{"compound": "RbEuS2O8", "space_group": "C2/c", "method": "PBEsol", "maximum local spin moment [μB]": 6.116}
{"compound": "InRhVO6", "space_group": "Pmmn", "method": "r2SCAN", "maximum atomic magnetic moment μ_max [μB]": 0.42, "magnetic polarization J [T]": 0.00, "abs(P(E_F)) [%]": 0.00, "energy gain of the FM state over the most stable alternative spin configuration [meV per magnetic atom]": -20}